First-principles data

orthorhombic V3Cr2Ga3 [Imm2, No. 44] | r2SCAN + SOC | magnetic hardness parameter: 1.91 | bound on the energy product: 12 kJ/m³ | spin magnetisation: 0.24 T
orthorhombic Cr5MnCo6 [Cmmm, No. 65] | r2SCAN + SOC | magnetic hardness parameter: 0.15 | spin magnetisation: 1.63 T
trigonal CrTeS [P3m1, No. 156] | r2SCAN + SOC | magnetic hardness parameter: 2.43 | bound on the energy product: 40 kJ/m³ | spin magnetisation: 0.45 T
Ni14GaGe [P4/mmm] | r2SCAN + SOC | magnetic hardness parameter: 0.60 | bound on the energy product: 62 kJ/m³ | spin magnetisation: 0.56 T
orthorhombic ScHfNi10 [Pmmm, No. 47] | r2SCAN + SOC | magnetic hardness parameter: 1.57 | bound on the energy product: 13 kJ/m³ | spin magnetisation: 0.26 T